First-principles data

Au2CaZn6 (space group P4/mmm, #123) by DFT-r2SCAN → worst-axis ρ0λ 14.9 ×10⁻¹⁶ Ω m²
CoCuHf (space group Cmcm, #63) by DFT-r2SCAN → worst-axis ρ0λ 14.5 ×10⁻¹⁶ Ω m²
Sr2GaGe6 (space group C2/m) by DFT-r2SCAN → worst-axis ρ0λ 124 ×10⁻¹⁶ Ω m²
CaPt3As (space group I4mm) by DFT-r2SCAN → worst-axis ρ0λ 17.4 ×10⁻¹⁶ Ω m²
Ga3Ge2MnZr3 (space group P-62m, #189) by DFT-r2SCAN → worst-axis ρ0λ 51.2 ×10⁻¹⁶ Ω m²
Hf4CuGe (space group I422) by DFT-r2SCAN → worst-axis ρ0λ 17.6 ×10⁻¹⁶ Ω m², spin polarization P of the electric current 4 %
CoIrScSi2 (space group I-4m2, #119) by DFT-r2SCAN → worst-axis ρ0λ 18.2 ×10⁻¹⁶ Ω m²
Hf4N2Rh (space group Cmcm, #63) by DFT-r2SCAN → worst-axis ρ0λ 44.4 ×10⁻¹⁶ Ω m²
Ru4PdGa5 (space group P4/mmm) by DFT-r2SCAN → worst-axis ρ0λ 21.9 ×10⁻¹⁶ Ω m², spin polarization P of the electric current -1 %
AlGaMn2Ni4 (space group P4/mmm, #123) by DFT-r2SCAN → worst-axis ρ0λ 12.9 ×10⁻¹⁶ Ω m², spin polarization P of the electric current 58 %
AgLaMg4 (space group P-62m, #189) by DFT-r2SCAN → worst-axis ρ0λ 38.1 ×10⁻¹⁶ Ω m²
GaS5Sc6 (space group C2/m, #12) by DFT-r2SCAN → worst-axis ρ0λ 17.0 ×10⁻¹⁶ Ω m²
IrSc3Si3 (space group Pnma, #62) by DFT-r2SCAN → worst-axis ρ0λ 40.2 ×10⁻¹⁶ Ω m²
Ga4Pd6Y (space group P-6m2, #187) by DFT-r2SCAN → worst-axis ρ0λ 15.6 ×10⁻¹⁶ Ω m²
CuNiZn2 (space group P4/mmm, #123) by DFT-r2SCAN → worst-axis ρ0λ 7.24 ×10⁻¹⁶ Ω m²
Ca4Pd5Sr (space group P4/mmm, #123) by DFT-r2SCAN → worst-axis ρ0λ 24.4 ×10⁻¹⁶ Ω m²
SbTi2 (space group I4/mmm, #139) by DFT-r2SCAN → worst-axis ρ0λ 43.0 ×10⁻¹⁶ Ω m²
Pd3Zr (space group P63/mmc, #194) by DFT-r2SCAN → worst-axis ρ0λ 31.2 ×10⁻¹⁶ Ω m²
Ag4F2S (space group P2/m, #10) by DFT-r2SCAN → worst-axis ρ0λ 404 ×10⁻¹⁶ Ω m²
MgTiIn2 (space group P4/mmm) by DFT-r2SCAN → worst-axis ρ0λ 51.8 ×10⁻¹⁶ Ω m²
Ag3Cu2Sc3 (space group P-62m, #189) by DFT-r2SCAN → worst-axis ρ0λ 22.8 ×10⁻¹⁶ Ω m²
BiCa2Pd4Sn3 (space group P-4m2, #115) by DFT-r2SCAN → worst-axis ρ0λ 42.8 ×10⁻¹⁶ Ω m²
AuGaZr4 (space group P4/mcc, #124) by DFT-r2SCAN → worst-axis ρ0λ 22.7 ×10⁻¹⁶ Ω m²
AgSn4Sr2Zn3 (space group P-4m2, #115) by DFT-r2SCAN → worst-axis ρ0λ 56.5 ×10⁻¹⁶ Ω m²
As2BiS3Sc6 (space group C2/m, #12) by DFT-r2SCAN → worst-axis ρ0λ 31.1 ×10⁻¹⁶ Ω m²
Sr2AuGe (space group P21/m) by DFT-r2SCAN → worst-axis ρ0λ 79.5 ×10⁻¹⁶ Ω m²
Sc4C2TeSe (space group P-6m2) by DFT-r2SCAN → worst-axis ρ0λ 518 ×10⁻¹⁶ Ω m²
Nb3Ru3Ta2 (space group R3m, #160) by DFT-r2SCAN → worst-axis ρ0λ 23.3 ×10⁻¹⁶ Ω m²
AgIrY3 (space group Fmmm, #69) by DFT-r2SCAN → worst-axis ρ0λ 31.5 ×10⁻¹⁶ Ω m²
MgNiZn (space group I4mm) by DFT-r2SCAN → worst-axis ρ0λ 12.3 ×10⁻¹⁶ Ω m²
CN4Sc5 (space group I4/m, #87) by DFT-r2SCAN → worst-axis ρ0λ 31.9 ×10⁻¹⁶ Ω m²
NiRuTe4 (space group P21/c, #14) by DFT-r2SCAN → worst-axis ρ0λ 329 ×10⁻¹⁶ Ω m²